Computed values

| formula | space group | case | theory | lowest zone-centre optic mode frequency (negative when imaginary) [cm⁻¹] |
|---|---|---|---|---|
| Ag1 Au1 N4 Te2 | #2 | - | HSE06+D3 | 31.92 |
| Ca4Ag3AuAs4 | Imm2 | on the lattice of Ca4Ag3AuP4 | SevenNet-l3i5 (machine-learned potential) | -69.53 |
| Mo2 V1 Zr2 | #166 | - | DFT-r2SCAN | 145.3 |
| In5 N6 Sc1 | #157 | - | DFT-PBEsol | 89.32 |